At the r2SCAN meta-GGA level, KTiS<sub>2</sub> (potassium titanium sulfide) (R-3m) shows a normalized volume derivative of the magnetic moment, (V/M)(dM/dV) of 0.25 and a bulk modulus of 58.2 GPa.